First-principles data

| formula | symmetry | functional | result |
|---|---|---|---|
| BaNb₂Si₃O₁₂ | P2₁3 | a learned potential, harmonic, at constant volume, on a structure that the potential relaxed and DFT didn't | harmonic heat capacity at 298 K by a learned potential 302 J/(mol K) |
| SrCaZnN₂ | Cmcm | PET-OMAD-S (machine-learned potential) | mean linear thermal expansion coefficient at 300 K 14.13 10⁻⁶/K; mean Grüneisen parameter at 300 K 1.512; heat capacity at constant pressure at 300 K 109.05 J/(mol K); entropy at 298.15 K 134.55 J/(mol K) |